Calculated properties

- CuAuCl4 (C2/c): r2SCAN+D4 density 5.25 g/cm³
- Mg3AlN3 (R3m): r²SCAN density 2.85 g/cm³, formation energy ΔEcp relative to the most competing phases 71 meV/atom, cohesive energy Ec 4.35 eV/atom; vs experimental value: Mg3AlN3 (hexagonal): density = 2.8 g/cm³
- MnCu2 (Fd-3m): PBE density 7.70 g/cm³, formation energy ΔEcp relative to the most competing phases 128 meV/atom, cohesive energy Ec 3.53 eV/atom, electronic DOS g(EF) 0.63 per eV per atom
- Ag2ReI2Cl4 (P21/c): r2SCAN+rVV10 density 5.28 g/cm³, formation energy ΔEcp relative to the most competing phases 71 meV/atom, cohesive energy Ec 3.05 eV/atom, electronic DOS g(EF) 0.21 per eV per atom
- K3MnThCl9 (R-3): r2SCAN+U+rVV10 density 2.98 g/cm³, formation energy ΔEcp relative to the most competing phases 36 meV/atom
- Ta2NbB6 (P6/mmm): r²SCAN density 10.48 g/cm³, formation energy ΔEcp relative to the most competing phases 42 meV/atom, cohesive energy Ec 7.32 eV/atom, electronic DOS g(EF) 0.34 per eV per atom
- Li2Mn(NH2)N (P-421m): r2SCAN+rVV10 density 2.76 g/cm³, formation energy ΔEcp relative to the most competing phases 52 meV/atom, cohesive energy Ec 3.56 eV/atom
- ZrW3C4 (P63/mmc): PBE density 13.04 g/cm³, formation energy ΔEcp relative to the most competing phases 50 meV/atom, cohesive energy Ec 8.13 eV/atom, electronic DOS g(EF) 0.14 per eV per atom
- La2GeI2 (R-3m): r2SCAN+rVV10 density 5.35 g/cm³, formation energy ΔEcp relative to the most competing phases -16 meV/atom, cohesive energy Ec 4.58 eV/atom
- copper(II) sulfide (P-3m1): r²SCAN density 4.72 g/cm³, formation energy ΔEcp relative to the most competing phases -29 meV/atom, cohesive energy Ec 3.71 eV/atom, electronic DOS g(EF) 0.56 per eV per atom; vs experimental value: CuS (P63/mmc): density = 4.6 g/cm³ (288 to 298 K), cohesive energy = 668 kJ/mol (heats of formation)
- LiSrF3 (Pm-3m): r2SCAN+rVV10 density 4.60 g/cm³, formation energy ΔEcp relative to the most competing phases 28 meV/atom, cohesive energy Ec 5.07 eV/atom
- Ba2BeBiN (Cmcm): r2SCAN+rVV10 density 5.30 g/cm³, formation energy ΔEcp relative to the most competing phases 291 meV/atom, cohesive energy Ec 4.03 eV/atom
- silver nitrate (R3c): r2SCAN+D4 density 4.60 g/cm³; vs experimental value: AgNO3 (orthorhombic, Pbca): density = 4.35 g/cm³
- TaAl3 (P4/mmm): PBEsol density 6.617 g/cm³, average nearest-neighbour interatomic distance 2.782 angstrom, a-axis length 2.782 angstrom, c-axis lattice parameter 8.491 angstrom, mean Al-site bond distance (CN = 8) 2.834 angstrom; vs experimental value: TaAl3 (I4/mmm): density = 6.889 g/cm³ (X-ray)
- CsKMnGa4O9 (Cmcm): r2SCAN+U density 5.17 g/cm³, formation energy ΔEcp relative to the most competing phases 9 meV/atom
- cubic K2SiF6 (Fm-3m): r²SCAN density 2.82 g/cm³, formation energy ΔEcp relative to the most competing phases -73 meV/atom, cohesive energy Ec 4.71 eV/atom; vs experimental value: density = 2.665 g/cm³ (hieratite, synthetic)
- KIF6 (Cmcm): PBE density 1.94 g/cm³, formation energy ΔEcp relative to the most competing phases 12 meV/atom, cohesive energy Ec 3.08 eV/atom
- MoPtAl6 (Pmn21): r²SCAN density 5.08 g/cm³, cohesive energy Ec 4.44 eV/atom
- K2Mg3Sn3O10 (C2/m), non-spin-polarized: r²SCAN density 4.22 g/cm³, cohesive energy Ec 4.64 eV/atom
- lanthanum niobate (P21): r²SCAN density 5.96 g/cm³, formation energy ΔEcp relative to the most competing phases 31 meV/atom, cohesive energy Ec 7.01 eV/atom; vs experimental value: LaNbO4 (monoclinic, C2/c): density = 5.906 g/cm³ (powder, X-ray density, XRD unit cell)
- Sr2NiIrO6 (P21/c): r²SCAN density 7.18 g/cm³, formation energy ΔEcp relative to the most competing phases -41 meV/atom, cohesive energy Ec 5.17 eV/atom
- Cr2VO6 (P21/c): r2SCAN+U density 4.75 g/cm³, formation energy ΔEcp relative to the most competing phases 34 meV/atom, electronic DOS g(EF) 0.05 per eV per atom
- CaZn2N2 (P-3m1): r²SCAN density 5.39 g/cm³, formation energy ΔEcp relative to the most competing phases -95 meV/atom, cohesive energy Ec 3.47 eV/atom
- KFeOF2 (P4/mmm): PBE density 3.68 g/cm³, formation energy ΔEcp relative to the most competing phases 94 meV/atom, cohesive energy Ec 4.32 eV/atom
- aragonite-type lanthanum borate: r²SCAN density 5.30 g/cm³, cohesive energy Ec 7.07 eV/atom; vs experimental value: LaBO3 (high-temperature monoclinic, P21/m): density = 5.12 g/cm³ (X-ray density)
- Ca3RhN3 (P63/m): r²SCAN density 3.87 g/cm³, formation energy ΔEcp relative to the most competing phases 53 meV/atom, cohesive energy Ec 4.47 eV/atom, electronic DOS g(EF) 0.53 per eV per atom
- A-type yttrium oxide (P-3m1): r²SCAN density 5.54 g/cm³, formation energy ΔEcp relative to the most competing phases 55 meV/atom, cohesive energy Ec 7.17 eV/atom; vs experimental value: Y2O3 (Ia-3): cohesive energy = 7.257 eV per atom (heats of formation); Y2O3 (bcc, Ia-3): density = 5.03 g/cm³
- CsCu4TeSe2 (P21/m): r²SCAN density 6.21 g/cm³, cohesive energy Ec 3.36 eV/atom, electronic DOS g(EF) 0.424 per eV per atom
- WTeSe (C2/m): optB86b-vdW density 9.25 g/cm³, formation energy ΔEcp relative to the most competing phases 78 meV/atom, electronic DOS g(EF) 0.08 per eV per atom
- AgScO2 (P63/mmc): r²SCAN density 5.57 g/cm³, formation energy ΔEcp relative to the most competing phases -32 meV/atom, cohesive energy Ec 5.64 eV/atom
- LiLaMg2 (P4/mmm): PBEsol density 3.26 g/cm³, electronic DOS g(EF) 1.03 per eV per atom
- cesium metavanadate (Pbcm): PBE density 3.37 g/cm³, formation energy ΔEcp relative to the most competing phases -41 meV/atom, cohesive energy Ec 5.48 eV/atom